Simulation summary

With r²SCAN+rVV10, we obtain for monoclinic sodium neodymium holmium selenide (Na₃NdHo₂Se₆) (space group C2/m, monoclinic) a m_h* (∥ b) of 0.64 m_e, a hole effective mass along [100] of 0.65 m_e and an effective hole mass along the ab-plane normal of 2.1 m_e. With r²SCAN, we obtain for monoclinic Zn₂MoO₇Se (space group P2₁, monoclinic) a single-crystal elastic constant C44 of 27.1 GPa, a single-crystal elastic constant C55 of 18.8 GPa, a single-crystal elastic constant C66 of 27.3 GPa, a single-crystal elastic constant C15 of 1.1 GPa, a single-crystal elastic constant C25 of 3.2 GPa and a single-crystal elastic constant C35 of 9.2 GPa. Calculations on hexagonal calcium platinum phosphide (CaPtP) (space group P6̄m2, hexagonal) with r²SCAN yield an average volume per atom of 20 Å^3/atom. With PET-MAD-S 1.6 (machine-learned potential), we obtain for hexagonal MgTiAu₂ intermetallic (space group P6₃/mmc, hexagonal) (remark: without LO-TO splitting) a top zone-centre optical mode of 313 cm⁻¹. Calculations on monoclinic chromium niobate (space group P2/c, monoclinic) with r²SCAN+U yield an energy separation to the next valence band of the same spin of 0.12 eV. With r²SCAN, we obtain for monoclinic V₆CP₂ (space group C2/m, monoclinic) an imaginary part of the interband dielectric function at 0.5 eV of 81, an imaginary part of the interband dielectric function at 0.75 eV of 57, an imaginary part of the interband dielectric function at 1 eV of 40, an imaginary part of the interband dielectric function at 1.25 eV of 37, an imaginary part of the interband dielectric function at 1.5 eV of 33 and an imaginary part of the interband dielectric function at 2 eV of 24. With r²SCAN+rVV10, we obtain for orthorhombic lanthanum uranium selenide (La₂U₂Se₉) (space group Pmma, orthorhombic) a total magnetic moment per atom of 0.3 μB per atom. With r²SCAN, we obtain for hexagonal Zr₂Zn₂InAl intermetallic (space group P6̄m2, hexagonal) a ρλ product along the least favorable axis of 36.3 ×10⁻¹⁶ Ω m². Calculations on BaPdAsO6 (space group P312) with r²SCAN yield a magnetic Curie temperature of 90 K, a T_MFA of 134 K, a Weiss temperature θ_W of 134 K and a width of the magnon spectrum of 106 meV. With r²SCAN, Reuss's bound at 300 K, we obtain for trigonal beryllium molybdate (space group P3₁21, trigonal) a r2SCAN Reuss-averaged bulk modulus at room temperature of 14.3 GPa. Calculations on hexagonal Sr₃Ba₃Sb₂N₂ (space group P6₃/mmc, hexagonal) with r²SCAN + spin-orbit coupling (remark: The undoped crystal's own electrons and holes change the coefficient by 10 μV/K or more up to 10¹⁸ per cm³ at 900 K, and the second set's often at heavier doping and lower temperature too. Those values hang on the gap, and on giving electrons and holes the same relaxation time. r2SCAN usually makes a gap too narrow. HSE06 gives these bands a gap of 1.25 eV) yield an intrinsic Seebeck coefficient at 600 K with DOS scattering of 537 μV K⁻¹ and an intrinsic Seebeck coefficient at 900 K with DOS scattering of 308 μV K⁻¹. Calculations on monoclinic strontium zinc iridium oxide (Sr₃ZnIrO₆) (space group C2/c, monoclinic) with r²SCAN yield an energy above the ground-state hull of 0.0 meV/atom, a cohesive energy per atom of 5.08 eV/atom, a density of 6.83 g/cm3 and a SOC-corrected formation energy of -2.270 eV/atom.